First-principles data

Formula; Symmetry; Theory; Result
La2Pd4GaP3; P-4m2; r²SCAN; "energy above hull 82 meV/atom; cohesive energy 4.77 eV/atom; states at Fermi level 0.40 per eV per atom; unenhanced Sommerfeld coefficient 9.5 mJ/(mol K²); density 7.89 g/cm³"
CaIn5S8; F-43m; r2SCAN+rVV10; "energy above hull 73 meV/atom; cohesive energy 3.80 eV/atom; states at Fermi level 0.21 per eV per atom; unenhanced Sommerfeld coefficient 7.0 mJ/(mol K²); density 4.26 g/cm³"
Y2Mn2Si2C; C2/m; r²SCAN; "energy above hull 0.0 meV/atom; cohesive energy 5.18 eV/atom; states at Fermi level 0.46 per eV per atom; unenhanced Sommerfeld coefficient 7.63 mJ/(mol K²); density 5.13 g/cm³"
VGaAsO; P4/nmm; r²SCAN; "energy above hull 341 meV/atom; cohesive energy 4.35 eV/atom; states at Fermi level 0.23 per eV per atom; unenhanced Sommerfeld coefficient 2.20 mJ/(mol K²); density 4.93 g/cm³"
CaRh2PdC; P4/mmm; r²SCAN; "energy above hull 50 meV/atom; cohesive energy 5.24 eV/atom; states at Fermi level 0.18 per eV per atom; unenhanced Sommerfeld coefficient 2.10 mJ/(mol K²); density 8.36 g/cm³"
Sc6RuGa2; P-62m; r²SCAN; "energy above hull 35 meV/atom; cohesive energy 4.51 eV/atom; states at Fermi level 0.69 per eV per atom; unenhanced Sommerfeld coefficient 14.67 mJ/(mol K²); density 4.54 g/cm³"
Ti3Bi; Cmcm; r²SCAN; "energy above hull 26 meV/atom; cohesive energy 4.25 eV/atom; states at Fermi level 0.68 per eV per atom; unenhanced Sommerfeld coefficient 6.44 mJ/(mol K²); density 7.80 g/cm³; formation energy with spin-orbit coupling -0.131 eV/atom"
Ni4Sn3Sb; Pmm2; r²SCAN; "energy above hull 0.0 meV/atom; cohesive energy 4.10 eV/atom; states at Fermi level 0.45 per eV per atom; unenhanced Sommerfeld coefficient 8.56 mJ/(mol K²); density 8.71 g/cm³; formation energy with spin-orbit coupling -0.232 eV/atom"
CaYbC2Br; P-1; r²SCAN; "energy above hull 46 meV/atom; cohesive energy 5.01 eV/atom; states at Fermi level 0.47 per eV per atom; unenhanced Sommerfeld coefficient 5.50 mJ/(mol K²); density 5.39 g/cm³; formation energy with spin-orbit coupling -0.871 eV/atom"
IrPtAl2; Cmmm; r²SCAN; "energy above hull 68 meV/atom; cohesive energy 6.00 eV/atom; states at Fermi level 0.21 per eV per atom; unenhanced Sommerfeld coefficient 2.00 mJ/(mol K²); density 13.15 g/cm³; formation energy with spin-orbit coupling -0.975 eV/atom"
Sr8AuN4; R-3m; r2SCAN+rVV10; "energy above hull 0.0 meV/atom; cohesive energy 3.70 eV/atom; states at Fermi level 0.22 per eV per atom; unenhanced Sommerfeld coefficient 6.8 mJ/(mol K²); density 4.34 g/cm³; formation energy with spin-orbit coupling -0.733 eV/atom"
Cs2Pb2PaS6; C2/m; r2SCAN+rVV10; "energy above hull 78 meV/atom; cohesive energy 4.25 eV/atom; states at Fermi level 0.48 per eV per atom; unenhanced Sommerfeld coefficient 12.5 mJ/(mol K²); density 5.13 g/cm³; formation energy with spin-orbit coupling -1.206 eV/atom"
Sc2Mg3Ag3; R3m; r²SCAN; "energy above hull 3 meV/atom; cohesive energy 2.93 eV/atom; states at Fermi level 0.67 per eV per atom; unenhanced Sommerfeld coefficient 12.64 mJ/(mol K²); density 5.16 g/cm³"
Cr3Rh4Si; I4/mmm; r²SCAN; "energy above hull 0.0 meV/atom; cohesive energy 4.99 eV/atom; states at Fermi level 0.71 per eV per atom; unenhanced Sommerfeld coefficient 13.36 mJ/(mol K²); density 9.24 g/cm³"
BaPu4S8; C2/m; r2SCAN+rVV10; "energy above hull 116 meV/atom; cohesive energy 5.16 eV/atom; states at Fermi level 0.77 per eV per atom; unenhanced Sommerfeld coefficient 23.5 mJ/(mol K²); density 5.47 g/cm³; formation energy with spin-orbit coupling -1.969 eV/atom"
Na5Pu3O12; P-62m; r²SCAN; "energy above hull 26 meV/atom; cohesive energy 4.87 eV/atom; states at Fermi level 0.22 per eV per atom; unenhanced Sommerfeld coefficient 10.2 mJ/(mol K²); density 6.33 g/cm³; formation energy with spin-orbit coupling -2.488 eV/atom"
LiRhZnSn; F-43m; r²SCAN; "energy above hull 12 meV/atom; cohesive energy 3.39 eV/atom; states at Fermi level 0.35 per eV per atom; unenhanced Sommerfeld coefficient 3.28 mJ/(mol K²); density 8.06 g/cm³; formation energy with spin-orbit coupling -0.455 eV/atom"
CeNiGa; P-62m; r²SCAN; "energy above hull 0.0 meV/atom; cohesive energy 4.42 eV/atom; states at Fermi level 0.64 per eV per atom; unenhanced Sommerfeld coefficient 4.53 mJ/(mol K²); density 8.29 g/cm³"
ScHf; P-6m2; r²SCAN; "energy above hull 39 meV/atom; cohesive energy 5.16 eV/atom; states at Fermi level 1.12 per eV per atom; unenhanced Sommerfeld coefficient 5.28 mJ/(mol K²); density 8.00 g/cm³; formation energy with spin-orbit coupling 0.029 eV/atom"
Sc3ZrP4; Cmmm; r²SCAN; "energy above hull 0.0 meV/atom; cohesive energy 5.59 eV/atom; states at Fermi level 0.21 per eV per atom; unenhanced Sommerfeld coefficient 4.00 mJ/(mol K²); density 3.89 g/cm³"
CuAu6Al; Cmmm; r²SCAN; "energy above hull 48 meV/atom; cohesive energy 3.61 eV/atom; states at Fermi level 0.27 per eV per atom; unenhanced Sommerfeld coefficient 5.04 mJ/(mol K²); density 15.97 g/cm³; formation energy with spin-orbit coupling -0.114 eV/atom"
Ti4MnPd3; P4/mmm; r²SCAN; "energy above hull 13 meV/atom; cohesive energy 4.75 eV/atom; states at Fermi level 0.73 per eV per atom; unenhanced Sommerfeld coefficient 13.84 mJ/(mol K²); density 7.86 g/cm³"
Cu3Ag; I4/mmm; r²SCAN; "energy above hull 102 meV/atom; cohesive energy 3.54 eV/atom; states at Fermi level 0.28 per eV per atom; unenhanced Sommerfeld coefficient 2.64 mJ/(mol K²); density 9.58 g/cm³"
Ni12AlSb3; P4/mmm; r²SCAN; "energy above hull 24 meV/atom; cohesive energy 4.37 eV/atom; states at Fermi level 0.54 per eV per atom; unenhanced Sommerfeld coefficient 20.3 mJ/(mol K²); density 9.37 g/cm³; formation energy with spin-orbit coupling -0.175 eV/atom"
Ba2ScMg3Sn4; P-4m2; r²SCAN; "energy above hull 35 meV/atom; cohesive energy 3.23 eV/atom; states at Fermi level 0.29 per eV per atom; unenhanced Sommerfeld coefficient 6.8 mJ/(mol K²); density 4.83 g/cm³; formation energy with spin-orbit coupling -0.605 eV/atom"
Mn2Pd8As; Immm; r²SCAN; "energy above hull 63 meV/atom; cohesive energy 4.18 eV/atom; states at Fermi level 0.32 per eV per atom; unenhanced Sommerfeld coefficient 8.1 mJ/(mol K²); density 10.14 g/cm³"
YAu3Al; P2_1/m; r²SCAN; "energy above hull 24 meV/atom; cohesive energy 4.31 eV/atom; states at Fermi level 0.34 per eV per atom; unenhanced Sommerfeld coefficient 4.00 mJ/(mol K²); density 12.12 g/cm³; formation energy with spin-orbit coupling -0.744 eV/atom"
InSnPo; R-3m; r2SCAN+rVV10; "energy above hull 4 meV/atom; cohesive energy 3.04 eV/atom; states at Fermi level 0.007 per eV per atom; unenhanced Sommerfeld coefficient 0.048 mJ/(mol K²); density 6.58 g/cm³; formation energy with spin-orbit coupling -0.148 eV/atom"
Rh2PtCu; I-4m2; r²SCAN; "energy above hull 39 meV/atom; cohesive energy 5.17 eV/atom; states at Fermi level 0.75 per eV per atom; unenhanced Sommerfeld coefficient 7.04 mJ/(mol K²); density 14.16 g/cm³; formation energy with spin-orbit coupling -0.053 eV/atom"
Y3NiAl3Si2; P-62m; r²SCAN; "energy above hull 0.0 meV/atom; cohesive energy 4.89 eV/atom; states at Fermi level 0.40 per eV per atom; unenhanced Sommerfeld coefficient 8.46 mJ/(mol K²); density 4.54 g/cm³"
TlMnTc2O8; C2/m; r²SCAN; "energy above hull 102 meV/atom; cohesive energy 4.93 eV/atom; states at Fermi level 0.41 per eV per atom; unenhanced Sommerfeld coefficient 11.6 mJ/(mol K²); density 4.71 g/cm³; formation energy with spin-orbit coupling -1.533 eV/atom"
GaBi; Fmmm; r2SCAN+rVV10; "energy above hull 173 meV/atom; cohesive energy 2.62 eV/atom; states at Fermi level 0.42 per eV per atom; unenhanced Sommerfeld coefficient 1.98 mJ/(mol K²); density 9.00 g/cm³; formation energy with spin-orbit coupling 0.178 eV/atom"